{"compound": "AuGe2Te4", "space_group": "P-42m, no. 111", "method": "r2SCAN+rVV10", "theoretical density [g/cm³]": 6.51}
{"compound": "amorphous Si60Na26Ti14 oxide", "method": "r2SCAN+rVV10", "remark": "a learned potential made the glass", "density (d) [g/cm³]": 2.518, "Young's modulus E [GPa]": 56.932, "mean cation coordination number": 4.509, "bond length (mean) [Å]": 1.926, "ΔE_form [eV per atom]": -2.896}
{"compound": "Fe-Co compound Fe3Co", "space_group": "R-3m, no. 166", "method": "r²SCAN", "theoretical density [g/cm³]": 8.19, "E_hull (compound itself excluded from the hull) [meV/atom]": 29, "cohesive energy (E_coh) [eV per atom]": 4.78, "D(EF) [per eV per atom]": 0.32}
{"compound": "Pb7CdAl16Te32", "space_group": "I422", "method": "HSEsol", "theoretical density [g/cm³]": 5.85, "E_hull (compound itself excluded from the hull) [meV/atom]": 29}
{"compound": "MgWB4", "space_group": "P6/mmm", "method": "r²SCAN", "theoretical density [g/cm³]": 7.70, "E_hull (compound itself excluded from the hull) [meV/atom]": 46, "cohesive energy (E_coh) [eV per atom]": 6.00, "D(EF) [per eV per atom]": 0.13}
{"compound": "a-Sn–Ge–Te–Se (6 at.% Sn, 21 at.% Ge, 38 at.% Te and 35 at.% Se)", "method": "r2SCAN+rVV10", "remark": "a learned potential made the glass", "mass per unit volume [g/cm³]": 4.95}
{"compound": "Na2VO(P2O7)", "space_group": "P4bm, no. 100", "method": "r2SCAN+U", "theoretical density [g/cm³]": 2.87}
{"compound": "Ta4CuC (tantalum copper carbide)", "space_group": "Cm, no. 8", "method": "r²SCAN", "theoretical density [g/cm³]": 14.82, "E_hull (compound itself excluded from the hull) [meV/atom]": 53, "cohesive energy (E_coh) [eV per atom]": 7.52, "D(EF) [per eV per atom]": 0.60}
{"compound": "sodium metathioborate", "space_group": "R-3c, no. 167", "method": "r2SCAN+rVV10", "theoretical density [g/cm³]": 2.04, "E_hull (compound itself excluded from the hull) [meV/atom]": 5, "cohesive energy (E_coh) [eV per atom]": 4.30}
{"compound": "amorphous aluminum scandium lanthanum oxide (Sc/(Al+Sc+La) = 0.22, La/(Al+Sc+La) = 0.13)", "method": "a learned potential", "mass per unit volume [g/cm³]": 3.688, "atomic number density [atoms/nm³]": 79.905, "mean cation coordination number": 5.058}
{"compound": "Rb2NiO2 (rubidium nickel oxide)", "space_group": "I4/mmm, no. 139", "method": "r2SCAN+U", "theoretical density [g/cm³]": 3.85, "E_hull (compound itself excluded from the hull) [meV/atom]": -57}
{"compound": "a-As–Te–Se–S (5 at.% As, 78 at.% Te, 6 at.% Se and 11 at.% S)", "method": "r2SCAN+rVV10", "remark": "a learned potential made the glass", "mass per unit volume [g/cm³]": 5.36}